First-principles data

Calculations on interstitial O in Sr2In2O5 (C2/m) with r2SCAN with HSE06 band edges yield a (0/+1) level relative to the valence band maximum of 0.64 eV, a (0/+1) level's depth below the conduction band minimum of 2.39 eV, a (-1/0) level relative to the valence band maximum of 2.08 eV, a (-1/0) level's depth below the conduction band minimum of 0.96 eV, a (-2/-1) level relative to the valence band maximum of 2.25 eV and a (-2/-1) level's depth below the conduction band minimum of 0.78 eV.
Calculations on S vacancy in Cu3NbSe2S2 (Cmm2) with HSE06 yield a (0/+1) level relative to the valence band maximum of 0.83 eV, a (0/+1) level's depth below the conduction band minimum of 1.49 eV, a (-1/0) level relative to the valence band maximum of 2.19 eV and a (-1/0) level's depth below the conduction band minimum of 0.12 eV.
With r2SCAN with HSE06 band edges, we obtain for F on O's site in BiGaTeO6 (P312) a (-1/+1) level relative to the valence band maximum of 2.19 eV and a (-1/+1) level's depth below the conduction band minimum of 1.39 eV.
Calculations on oxygen substituting for fluorine in triclinic Ba(AsF$_6$)F (P-1) (lattice site 2i, frac. coords [0.13, 0.18, 0.58]) with r2SCAN with HSE06 band edges yield a (0/+1) level relative to the valence band maximum of 1.28 eV, a (0/+1) level's depth below the conduction band minimum of 5.10 eV, a (-1/0) level relative to the valence band maximum of 2.66 eV and a (-1/0) level's depth below the conduction band minimum of 3.73 eV.
Calculations on Hf on La's site next to a vacancy of La in hexagonal La2O3 (P-3m1) with PBE0 yield a (0/+1) level relative to the valence band maximum of 1.08 eV, a (-2/0) level relative to the valence band maximum of 2.06 eV and a (-3/-2) level relative to the valence band maximum of 5.44 eV.
Calculations on carbon substituting for silicon in a-Hf$_{0.1667}$Si$_{0.1667}$O$_{0.6667}$ (site-averaged) with r2SCAN (remark: the same calculation in HSE06 failed its lab check; a learned potential made the glass) yield a (0/+1) level relative to the valence band maximum of 0.08 eV, a (-1/0) level relative to the valence band maximum of 4.14 eV, a (-2/-1) level relative to the valence band maximum of 3.13 eV and a (-2/0) level relative to the valence band maximum of 3.64 eV.
Calculations on Cd vacancy in BiCdS2Br (C2/m) (site 2a at 0 0 0) with DD-RSH-CAM (remark: further charges may be stable) yield a (+2/+4) level relative to the valence band maximum of 0.72 eV, a (+2/+4) level's depth below the conduction band minimum of 2.15 eV, a (-2/+2) level relative to the valence band maximum of 1.18 eV and a (-2/+2) level's depth below the conduction band minimum of 1.68 eV.
Calculations on interstitial Mg in wurtzite MgTe (P63mc) with r2SCAN+rVV10 with HSE06 band edges yield a (+1/+2) level relative to the valence band maximum of 2.08 eV, a (+1/+2) level's depth below the conduction band minimum of 1.29 eV, a (0/+1) level relative to the valence band maximum of 2.68 eV and a (0/+1) level's depth below the conduction band minimum of 0.70 eV.
With r2SCAN with HSE06 band edges, we obtain for vanadium substituting for titanium in monoclinic Al$_4$TiO$_8$ (C2/m) a (0/+1) level relative to the valence band maximum of 2.04 eV, a (0/+1) level's depth below the conduction band minimum of 2.13 eV, a (-1/0) level relative to the valence band maximum of 3.31 eV and a (-1/0) level's depth below the conduction band minimum of 0.86 eV.
With r2SCAN with HSE06 band edges, we obtain for Sb on Zr's site in ZrO2 (Pca21) a (-1/+1) level relative to the valence band maximum of 3.20 eV and a (-1/+1) level's depth below the conduction band minimum of 2.29 eV.
With r2SCAN with HSE06 band edges, we obtain for lithium substituting for cadmium in orthorhombic CdZn$_4$Se$_4$S (Imm2) (remark: further charges may be stable) a (-1/0) level relative to the valence band maximum of 0.22 eV and a (-1/0) level's depth below the conduction band minimum of 2.08 eV.
Calculations on an oxygen vacancy in beta-lithium orthophosphate (Wyckoff position 2a (0, 0.82, 0.83)) with HSE06 (remark: further charges may be stable) yield a (+1/+2) level relative to the valence band maximum of 2.67 eV, a (+1/+2) level's depth below the conduction band minimum of 5.35 eV, a (0/+1) level relative to the valence band maximum of 2.68 eV and a (0/+1) level's depth below the conduction band minimum of 5.33 eV.
With PBE0, we obtain for C on B's site next to Mg on B's site in BN (F-43m) a (0/+1) level relative to the valence band maximum of 0.46 eV and a (-2/0) level relative to the valence band maximum of 5.90 eV.
Calculations on F on Te's site in rock-salt BaTe (Fm-3m) with DD-RSH-CAM yield a (0/+1) level relative to the valence band maximum of 2.72 eV and a (0/+1) level's depth below the conduction band minimum of 0.04 eV.
With DD-RSH-CAM, we obtain for interstitial hydrogen in emplectite BiCuS$_2$ (remark: further charges may be stable) a (-1/+1) level relative to the valence band maximum of 0.99 eV and a (-1/+1) level's depth below the conduction band minimum of 0.48 eV.
With r2SCAN with HSE06 band edges, we obtain for interstitial hydrogen in rhombohedral silver indium disulfide (R-3m) a (0/+1) level relative to the valence band maximum of 0.90 eV and a (0/+1) level's depth below the conduction band minimum of 0.01 eV.
Calculations on Si vacancy in Ag2CdSiSe4 (I-42m) with HSE06 yield a (-3/-2) level relative to the valence band maximum of 1.39 eV and a (-3/-2) level's depth below the conduction band minimum of 0.01 eV.
Calculations on a native samarium interstitial in rhombohedral RbSmO$_2$ (R-3m) with HSE06 (remark: further charges may be stable; 4f levels left out) yield a (+2/+3) level relative to the valence band maximum of 4.01 eV, a (+2/+3) level's depth below the conduction band minimum of 0.92 eV, a (+1/+2) level relative to the valence band maximum of 4.28 eV and a (+1/+2) level's depth below the conduction band minimum of 0.65 eV.
Calculations on fluorine substituting for oxygen in tetragonal Ba$_3$Y$_2$O$_6$ (I4/mmm) (Wyckoff position 8g (0, 0.5, 0.08)) with HSE06 (remark: further charges may be stable) yield a (0/+1) level relative to the valence band maximum of 3.74 eV and a (0/+1) level's depth below the conduction band minimum of 0.24 eV.
With HSE06, we obtain for lithium substituting for strontium in monoclinic distrontium silicate (on the 4e position, fractional coordinates 0.31, 0.16, 0.08) (remark: further charges may be stable) a (0/+1) level relative to the valence band maximum of 0.78 eV, a (0/+1) level's depth below the conduction band minimum of 5.56 eV, a (-1/0) level relative to the valence band maximum of 0.81 eV and a (-1/0) level's depth below the conduction band minimum of 5.53 eV.
With r2SCAN with HSE06 band edges, we obtain for iodine substituting for selenium in marcasite-type iron diselenide (Pnnm) a (0/+1) level relative to the valence band maximum of 1.57 eV and a (0/+1) level's depth below the conduction band minimum of 0.02 eV.
Calculations on S on Zn's site in Mg3ZnS4 (P-43m) with HSE06 yield a (+2/+3) level relative to the valence band maximum of 0.08 eV, a (+2/+3) level's depth below the conduction band minimum of 4.02 eV, a (+1/+2) level relative to the valence band maximum of 0.31 eV, a (+1/+2) level's depth below the conduction band minimum of 3.79 eV, a (0/+1) level relative to the valence band maximum of 0.94 eV and a (0/+1) level's depth below the conduction band minimum of 3.16 eV.
With HSE06, we obtain for oxygen substituting for arsenic in monoclinic Zn$_2$Si$_2$AsP$_3$ (C2) a (-1/+1) level relative to the valence band maximum of 1.51 eV and a (-1/+1) level's depth below the conduction band minimum of 0.39 eV.
With HSE06, we obtain for a magnesium vacancy in tetragonal MgCdZn$_2$Se$_4$ (I-42m) (remark: further charges may be stable) a (0/+2) level relative to the valence band maximum of 0.55 eV, a (0/+2) level's depth below the conduction band minimum of 1.88 eV, a (-1/0) level relative to the valence band maximum of 0.99 eV, a (-1/0) level's depth below the conduction band minimum of 1.44 eV, a (-2/-1) level relative to the valence band maximum of 1.01 eV and a (-2/-1) level's depth below the conduction band minimum of 1.43 eV.
With r2SCAN with HSE06 band edges, we obtain for a silicon vacancy in tetragonal MgCdSi$_2$As$_4$ (I-4) (2d site at (0, 0.5, 0.75)) (remark: further charges may be stable) a (-4/-3) level relative to the valence band maximum of 1.71 eV and a (-4/-3) level's depth below the conduction band minimum of 0.18 eV.
Calculations on interstitial H in TbHo3S6 (P21/m) with DD-RSH-CAM (remark: 4f levels left out) yield a (-1/+1) level relative to the valence band maximum of 1.76 eV and a (-1/+1) level's depth below the conduction band minimum of 0.43 eV.
Calculations on Mg on Cu's site in Cu2ZnSnS4 (I-42m) with HSE06 yield a (0/+1) level relative to the valence band maximum of 1.14 eV and a (0/+1) level's depth below the conduction band minimum of 0.02 eV.
With HSE06, we obtain for phosphorus substituting for oxygen in a-In$_{0.1429}$Ga$_{0.1429}$Zn$_{0.1429}$O$_{0.5714}$ (site-averaged) (remark: this method failed its lab check; a learned potential made the glass) a (-1/0) level relative to the valence band maximum of 1.91 eV, a (-1/0) level's depth below the conduction band minimum of 0.78 eV, a (-1/+1) level relative to the valence band maximum of 2.60 eV and a (-1/+1) level's depth below the conduction band minimum of 0.09 eV.
Calculations on nitrogen substituting for oxygen in O-form phosphoric anhydride (crystallographic site 16b, atomic coordinates (0.07, 0.36, 0.47)) with DD-RSH-CAM yield a (-1/0) level relative to the valence band maximum of 4.36 eV and a (-1/0) level's depth below the conduction band minimum of 6.40 eV.
With PBE0, we obtain for the aluminum–hydrogen complex (Al$_{\mathrm{Hf}}$–H$_{\mathrm{i}}$) in polar orthorhombic hafnium(IV) oxide (Pca2$_1$) a (0/+1) level relative to the valence band maximum of 0.87 eV and a (-2/0) level relative to the valence band maximum of 4.88 eV.
Calculations on Li on Sr's site in Sr2CaWO6 (P21/c) with r2SCAN with HSE06 band edges yield a (-1/0) level relative to the valence band maximum of 1.33 eV and a (-1/0) level's depth below the conduction band minimum of 3.30 eV.
Calculations on promethium substituting for magnesium in rhombohedral Mg$_2$BrCl$_3$ (R-3m) (Wyckoff position 3a (0, 0, 0)) with r2SCAN+rVV10 with HSE06 band edges (remark: 4f levels left out) yield a (0/+1) level relative to the valence band maximum of 5.00 eV, a (0/+1) level's depth below the conduction band minimum of 1.52 eV, a (-1/0) level relative to the valence band maximum of 6.20 eV and a (-1/0) level's depth below the conduction band minimum of 0.32 eV.